Calculated properties

Yb on a Cd$_2$SeTe(001) substrate by r2SCAN with HSE06 band edges (remark: this method failed a lab check: a barrier's change between two contacts on one III–V crystal; this method failed a lab check: a barrier's change between two nitrides or other such compounds on Si or Ge) → p-type SBH 1.46 eV
Cu$_3$Mg gate on amorphous ZrO$_2$ by r2SCAN with HSE06 band edges (remark: a learned potential made the glass; doubtful) → p-type SBH 4.32 eV
crystalline Au gate on amorphous ZrO$_2$ by r2SCAN with HSE06 band edges (remark: a learned potential made the glass; doubtful) → p-type SBH 2.879 eV
Fm-3m Ag(111) on Pbcn BiVO4(001) by r2SCAN+rVV10 with HSE06 band edges (remark: this method failed a lab check: a barrier's change between two metals on one substrate) → p-type SBH 3.17 eV
crystalline Hf$_3$Nb gate on amorphous ZrO$_2$, with 4.5 interfacial O atoms per nm² by r2SCAN with HSE06 band edges (remark: a learned potential made the glass; doubtful) → p-type SBH 4.381 eV
amorphous Nb$_{0.6}$P$_{0.4}$O$_{2.5}$/GaN gate stack by r2SCAN with hybrid band edges (remark: a learned potential made the glass) → hole barrier height 1.398 eV
amorphous BaMgO$_2$/GaN gate stack by r2SCAN with hybrid band edges (remark: a learned potential made the glass) → hole barrier height 0.195 eV
Sb(0001)/PbS(111) contact by r2SCAN+rVV10 with HSE06 band edges (remark: this method failed a lab check: a barrier's change between two metals on one substrate) → p-type SBH 0.331 eV